| Formula | Symmetry | Case | Method | Remark | Result |
|---|---|---|---|---|---|
| Li3CuP3 | C2/m | - | r²SCAN | - | copper electric field gradient (V<sub>zz</sub>) -1.67 ×10²¹ V/m²; Cu-site field-gradient asymmetry parameter 0.72; Cu quadrupolar coupling magnitude 8.88 MHz; highest ν<sub>NQR</sub>(Cu) 4.81 MHz |
| Re<sub>3</sub>SnGe<sub>2</sub> | P6/mmm, No. 191 | - | SevenNet-l3i5 (machine-learned potential) | - | B<sub>0</sub> 156 GPa |
| amorphous O<sub>60</sub>Sn<sub>20</sub>Zn<sub>20</sub> | - | P replacing Sn, site average | HSE06 | this method missed its lab check; a learned potential made the glass; only 1 of 6 sites gave a value | -1 → 0 charge transition level above the valence band top, atoms fixed in the relaxed structure of charge state -1 0.32 eV; vertical CTL (-1 → 0) depth from the CBM 2.09 eV |
| Mg5Pd6Si | Cmmm | (010) surface, ending in 2 Mg over 2 Pd | r²SCAN | - | vacuum work function 4.12 eV |
| AlBiSe | P2<sub>1</sub>/m, No. 11 | +1.2% uniaxial deformation along [010] | r²SCAN+D3(BJ) | - | distance from Se to its farthest first-shell neighbor 2.490 Å; strain averaged over the two transverse directions -0.374 % |
| CdSnPAs | I212121 | +2% biaxial strain in the (100) plane, other dimensions held | GGA-PBEsol | - | softest optical mode frequency at q = 0 (negative if unstable) 51.99 1/cm |
| Pm-3m RuAl(100) on Cm AlGa3N4(010) [wurtzite (11-20)] | - | - | r²SCAN+rVV10 with HSE06 band edges | this method failed a lab check: a barrier's change between two metals on one substrate | n-type barrier height 1.55 eV; p-type barrier height 2.18 eV |
| KAgBr<sub>4</sub> | C2/c, No. 15 | - | r²SCAN+rVV10 | - | potassium electric field gradient (V<sub>zz</sub>) 0.80 ×10²¹ V/m²; K-site field-gradient asymmetry parameter 0.09; K quadrupolar coupling magnitude 1.16 MHz; highest ν<sub>NQR</sub>(K) 0.581 MHz; silver electric field gradient (V<sub>zz</sub>) 2.81 ×10²¹ V/m²; Ag-site field-gradient asymmetry parameter 0.83 |